## BaIn6Si2 (space group P4/mmm)
PET-OMAD-S (machine-learned potential) results
unit cell volume: 227.5 Å³
number of atoms in the cell: 9
volume per atom: 25.28 Å³

## hexagonal CaCuSb (space group P63/mmc, hexagonal)
r2SCAN meta-GGA results
unit cell volume: 140.2 Å³
number of formula units Z: 2
volume per atom: 23.36 Å³

## MgYNi2Bi2 (space group P-3m1)
MS0 results
unit cell volume (6 atoms): 118.8 Å³

## rhombohedral Zr3CN (space group R3c, rhombohedral)
DFT (PBE) results
unit cell volume (hexagonal axes, 30 atoms): 450.0 Å³

## monoclinic K2LuGaO4 (space group P2/m, monoclinic)
r2SCAN meta-GGA results
unit cell volume: 109.6 Å³
number of formula units Z: 1
volume per atom: 13.70 Å³

## tetragonal ZrTa2 (space group I4/mmm, tetragonal)
DFT (PBE) results
unit cell volume (Z = 2): 118.9 Å³

## hexagonal H4NF (space group P63mc, hexagonal)
DFT (PBE) results
unit cell volume: 124.2 Å³
number of atoms in the cell: 12

## Mg24Zn7RuO32 (space group Pm-3m)
r2SCAN meta-GGA results
unit cell volume: 603.5 Å³
number of atoms in the cell: 64
volume per atom: 9.430 Å³

## MgLa2 (space group I4/mmm)
vdW-DF3-opt2 results
unit cell volume (Z = 2): 193.5 Å³

## 1T'-WTe2 (space group P21/m, monoclinic)
r²SCAN+rVV10 results
unit cell volume: 315.6 Å³
number of atoms in the cell: 12
volume per atom: 26.30 Å³

## trigonal BaCuSeO6 (space group P312, trigonal)
DFT (PBEsol) results
unit cell volume: 122.6 Å³
number of atoms in the cell: 9
volume per atom: 13.63 Å³

## monoclinic SrSeO3 (space group P21/m, monoclinic)
r²SCAN+rVV10 results
unit cell volume (Z = 2): 149.8 Å³

## CdIn2SiN4 (space group I-42m)
DFT (PBEsol) results
unit cell volume (Z = 2): 216.1 Å³

## tetragonal Ba4Ca3ScSb4 (space group I-42m, tetragonal)
DFT (PBEsol) results
unit cell volume (24 atoms): 828.4 Å³

## Ti2GaGe3 (space group Amm2)
HSEsol results
unit cell volume: 183.5 Å³
number of formula units Z: 2
volume per atom: 15.29 Å³

## beta-SnSe
r²SCAN+rVV10 results
unit cell volume: 212.4 Å³
number of formula units Z: 4